Simulation summary

Within r2SCAN+U, UPb2F8 in I4/mmm is found to have an effective valence band density of states (300 K) of 1e+20 per cm³, a VB1–VB2 splitting in the spin channel of the VBM of 0.07 eV and a ΔE to VB top of opposite spin of 2.13 eV.
Within r2SCAN, Ni4La11Si6 in C2/m is found to have a density of states at the Fermi level of 0.57 per eV per atom.
Cd2ZnTe3 in P3m1 (+0.5% biaxial strain in the (0001) plane) was studied in PBEsol (remark: without LO-TO splitting), where its highest phonon wavenumber at q = 0 (without LO–TO splitting) equals 179 1/cm.
SrV2F12 in P-4m2 was studied in r2SCAN+rVV10, where its n-type DOS effective mass equals 8.4 m0, its electron effective density of states (Nc) at room temperature equals 6.1e+20 per cm³, its energy difference between the first and second conduction bands equals 0.02 eV, its hole effective mass mp* equals 30 m0, its valence-band density-of-states effective mass equals 16 m0 and its effective valence band density of states (300 K) equals 1.6e+21 per cm³.
Er2O2Se in P-3m1 was studied in r2SCAN, where its hole effective mass in the ab plane equals 0.52 m0 and its c-axis hole mass mh,c equals 4.7 m0.
GaZnY in P6_3mc (external pressure of 4 GPa) was studied in HSE06, where its softest optical mode frequency at q = 0 (negative if unstable) equals 121.7 1/cm.
Within r2SCAN+rVV10, Pd(111) deposited on BeAl2O4(100) (olivine type) (remark: this method failed a lab check: a work of adhesion's change between two substrates) is found to have a work of interfacial separation per unit area of 1.60 J m-2, a W_adh (upper limit 2 × metal surface energy) of 1.60 J m-2 and a contact angle of 99 °.
La2Mg6Ag3 in P-62m was studied in r2SCAN, where its density of states at the Fermi level equals 0.84 per eV per atom.
Within r2SCAN+U, MgCuSiO4 in P4_2/m is found to have a net magnetization of 0.14 μB/atom.
Within r2SCAN+rVV10, Y6BiP2Se3 in C2/m is found to have a wavelength of the dip in R(λ) of 670 nm and a R at the reflectance dip of 18 %.
Zn4Te3Se in P-43m was studied in r2SCAN and r2SCAN+rVV10, where its ion-clamped dielectric constant equals 7.52, its phonon contribution to the static permittivity equals 2.69, its index of refraction (n) equals 2.74, its birefringence Δn equals 0.000, its reflectivity below the band gap equals 0.217 and its electronic contribution to the polarizability equals 34.9 Å³ per formula unit.
Within r2SCAN+rVV10, CrSeS in P2_1/m is found to have a net magnetization of 0.75 μB/atom.